## C5H5N3O [P-1], at 2 GPa
r²SCAN+D3(BJ) results
distance from N to its farthest first-shell neighbor: 1.334 Å
change in cell volume: -9.459 %